First-principles data

Within r2SCAN meta-GGA, SrCu4Sn2 (I4/mcm) is found to have an imaginary dielectric function ε2 (interband only) at 0.5 eV of 27, an imaginary dielectric function ε2 (interband only) at 0.75 eV of 23, an imaginary dielectric function ε2 (interband only) at 1 eV of 19, an imaginary dielectric function ε2 (interband only) at 1.25 eV of 16, an imaginary dielectric function ε2 (interband only) at 1.5 eV of 13 and an imaginary dielectric function ε2 (interband only) at 2 eV of 18. Within r2SCAN meta-GGA, Mo2As3 (C2/m) is found to have an imaginary dielectric function ε2 (interband only) at 0.5 eV of 40, an imaginary dielectric function ε2 (interband only) at 0.75 eV of 32, an imaginary dielectric function ε2 (interband only) at 1 eV of 21, an imaginary dielectric function ε2 (interband only) at 1.25 eV of 21, an imaginary dielectric function ε2 (interband only) at 1.5 eV of 20 and an imaginary dielectric function ε2 (interband only) at 2 eV of 15. Ca8N (Fm-3m) was studied in r2SCAN meta-GGA, where its imaginary dielectric function ε2 (interband only) at 3 eV equals 2.5 and its imaginary dielectric function ε2 (interband only) at 5 eV equals 2.3. Within r2SCAN meta-GGA, HfZn2Ga5 (C2/m) is found to have an imaginary dielectric function ε2 (interband only) at 3 eV of 25 and an imaginary dielectric function ε2 (interband only) at 5 eV of 6.2. Within r2SCAN meta-GGA, MgZrRuIr (F-43m) is found to have an imaginary dielectric function ε2 (interband only) at 0.5 eV of 46, an imaginary dielectric function ε2 (interband only) at 0.75 eV of 31, an imaginary dielectric function ε2 (interband only) at 1 eV of 18, an imaginary dielectric function ε2 (interband only) at 1.25 eV of 23, an imaginary dielectric function ε2 (interband only) at 1.5 eV of 25 and an imaginary dielectric function ε2 (interband only) at 2 eV of 14. Ca2AgSi (P21/m) was studied in r2SCAN meta-GGA, where its imaginary dielectric function ε2 (interband only) at 0.5 eV equals 7.3, its imaginary dielectric function ε2 (interband only) at 0.75 eV equals 9.9, its imaginary dielectric function ε2 (interband only) at 1 eV equals 19, its imaginary dielectric function ε2 (interband only) at 1.25 eV equals 23, its imaginary dielectric function ε2 (interband only) at 1.5 eV equals 23 and its imaginary dielectric function ε2 (interband only) at 2 eV equals 15. ScAg2Si2 (I4/mmm) was studied in r2SCAN meta-GGA, where its imaginary dielectric function ε2 (interband only) at 0.5 eV equals 26, its imaginary dielectric function ε2 (interband only) at 0.75 eV equals 58, its imaginary dielectric function ε2 (interband only) at 1 eV equals 29, its imaginary dielectric function ε2 (interband only) at 1.25 eV equals 14, its imaginary dielectric function ε2 (interband only) at 1.5 eV equals 16 and its imaginary dielectric function ε2 (interband only) at 2 eV equals 19. TiNbPd14 (P4/mmm) was studied in r2SCAN meta-GGA, where its imaginary dielectric function ε2 (interband only) at 3 eV equals 18 and its imaginary dielectric function ε2 (interband only) at 5 eV equals 5.4. CaPdPtAl5 (Imm2) was studied in r2SCAN meta-GGA, where its imaginary dielectric function ε2 (interband only) at 3 eV equals 13 and its imaginary dielectric function ε2 (interband only) at 5 eV equals 5.9. Within r2SCAN meta-GGA, YRh2B2 (I4/mmm) is found to have an imaginary dielectric function ε2 (interband only) at 3 eV of 11 and an imaginary dielectric function ε2 (interband only) at 5 eV of 7.2. Ir2Ga9 (Pc) was studied in r2SCAN meta-GGA, where its imaginary dielectric function ε2 (interband only) at 0.5 eV equals 43, its imaginary dielectric function ε2 (interband only) at 0.75 eV equals 35, its imaginary dielectric function ε2 (interband only) at 1 eV equals 30, its imaginary dielectric function ε2 (interband only) at 1.25 eV equals 29, its imaginary dielectric function ε2 (interband only) at 1.5 eV equals 30 and its imaginary dielectric function ε2 (interband only) at 2 eV equals 29. BaAuZn2Sn (I4mm) was studied in r2SCAN meta-GGA, where its imaginary dielectric function ε2 (interband only) at 3 eV equals 12 and its imaginary dielectric function ε2 (interband only) at 5 eV equals 5.5. Within r2SCAN meta-GGA, MgHf2Zr6 (P-6m2) is found to have an imaginary dielectric function ε2 (interband only) at 3 eV of 18 and an imaginary dielectric function ε2 (interband only) at 5 eV of 6.6. Within r2SCAN meta-GGA, Ca4PdAg3 (Pmm2) is found to have an imaginary dielectric function ε2 (interband only) at 3 eV of 4.1 and an imaginary dielectric function ε2 (interband only) at 5 eV of 2.9. Sr3Au4Zn4 (Immm) was studied in r2SCAN meta-GGA, where its imaginary dielectric function ε2 (interband only) at 3 eV equals 5.0 and its imaginary dielectric function ε2 (interband only) at 5 eV equals 4.5. Ir3Zn2Si (Cmmm) was studied in r2SCAN meta-GGA, where its imaginary dielectric function ε2 (interband only) at 3 eV equals 13 and its imaginary dielectric function ε2 (interband only) at 5 eV equals 7.4.